DFT results

When GaRu2Sc [P4/mmm] is calculated with r2SCAN (remark: metallic, and in good metals electrons carry most of the heat), the bulk over shear modulus is 2.32, the longitudinal sound speed is 5.70 km/s, the transverse sound speed is 2.98 km/s, the mean sound speed is 3.34 km/s, the Debye temperature is 405 K and the minimum lattice thermal conductivity is 1.1 W/(m K). When Zn3Nd [Pnma] is calculated with r2SCAN, the resistivity rise at 300 K is 0.35 % per K, the resistivity at 77 K is 15 μΩ cm, the resistivity of 8nm wire along best of three axes at 300 K is 89 μΩ cm, the current weighted mean free path at 300 K is 2.8 nm, the Drude lifetime at 300 K is 5.9 fs and the electronic thermal conductivity by Wiedemann Franz at 300 K is 9.7 W/(m K). We ran r2SCAN+U on MnSnB2O6 [R-3] and found that its sizes of spin moments (with spin-orbit coupling, Mn) is 4.33 μB. When K2CO3 [P63/mmc] is calculated with r2SCAN, the mean Bader basin volume (K) is 20.0 Å³, the mean Bader basin volume (C) is 3.5 Å³ and the mean Bader basin volume (O) is 18.0 Å³. When TiB [Pnma] is calculated with optB88-vdW, the formation energy is -0.83 eV per atom. Experimentally, TiB (Pnma) has a formation enthalpy of -38.3 kcal/mol, or -0.83 eV/atom (298 K, high-temperature equilibrium). When NbW2Mo [F-43m] is calculated with BLYP, the volume is 17.1 Å³ per atom. When Hf5Ge3(10-10) on top of CdTe(110) is calculated with r2SCAN+rVV10 (remark: this method failed a lab check: work of separation), the work of separation is 1.91 J/m². We ran r2SCAN+SOC on Cu3TiHf [P4/nmm] and found that its density of states within about 0.2 eV of the Fermi level is 0.471 states/eV per atom.